Calculated properties

According to HSE06, triclinic Al3InSbAs3 (P1, no. 1) has an average nearest-neighbor distance around As (CN = 4) of 2.529 Å.